{"formula": "ordered CoGe₀.₄Si₀.₆", "sg": "No. 123", "xc": "SevenNet-l3i5 (machine-learned potential)", "cell volume [Å³]": 114.6, "number of atoms in the cell": 10}
{"formula": "InGaSb₄", "sg": "No. 6", "xc": "r²SCAN+rVV10", "cell volume [Å³]": 753.1, "number of formula units Z": 4, "volume per atom [Å³]": 31.38}